BeAl2SiO6 (Pnma) by r2SCAN (remark: the crystal is unstable) -> negative of the reaction energy with ice 1.87 eV per molecule